## H8 Ru1 Sr1 (Ccce)
r2SCAN results
magnetic moment: 0.00 μB/formula unit

## Bi1 S5 Sb2 (R-3m)
r²SCAN+rVV10 results
remark: the magnetic order is undecided
magnetic moment: 0.19 μB/formula unit

## Ta2WSi (P42/nbc)
r2SCAN results
magnetic moment: 0.00 μB/formula unit

## Cu2 Fe1 Ge1 Se4 (Pmn21)
HSE06 results
remark: not the ground state
magnetic moment: 4.0 μB/formula unit

## Al2 Mg1 N4 Si1 (I-42m)
r2SCAN results
magnetic moment: 0.00 μB/formula unit

## As1 Cd1 P1 (I212121)
r²SCANh results
magnetic moment: 0.00 μB/formula unit

## Sn1 Ti5 (P21/m)
r2SCAN results
magnetic moment: 0.00 μB/formula unit

## Ni3 S4 (Fd-3m)
HSEsol results
magnetic moment: 0.00 μB/formula unit

## Cu3SiTe4 (I-42m)
HSEsol results
magnetic moment: 0.00 μB/formula unit

## Cs2GeI4Br2 (Imm2)
r2SCAN results
magnetic moment: 0.00 μB/formula unit

## As2 Nb3 Rh2 (P21/m)
r²SCAN+rVV10 results
magnetic moment: 0.00 μB/formula unit

## B1 Ba1 C1 O6 Y1 (P21/m)
PBE results
magnetic moment: 0.00 μB/formula unit

## As6 Hg7 Mo1 O1 P6 (P1)
r²SCAN+rVV10 results
magnetic moment: 0.00 μB/formula unit

## Cr2 O6 V1 (Cmmm)
PBE results
remark: another spin order may be lower
magnetic moment: 5.00 μB/formula unit

## B2 Mo1 O6 (Pmn21)
r2SCAN results
magnetic moment: 0.00 μB/formula unit

## Al1 Eu1 Ga3 (I4mm)
PBE results
remark: another spin order may be lower
magnetic moment: 6.84 μB/formula unit